PBEsol on HSE06 bands + SOC gives p-type conduction in stibnite (S3Sb2) a total density-of-states effective mass at 300 K of 0.67 m0, an effective density of states (300 K) of 1.4 ×10¹⁹ per cm³, a modelled thermoelectric power at 1 × 10¹⁸ carriers/cm³ and 300 K of 390 uV/K, a highest model-predicted power factor (PF) at 300 K of 2.7 μW/(cm K²), an electronic contribution to the dielectric constant of 11.2 and a total dielectric constant (electronic + ionic) of 66.5.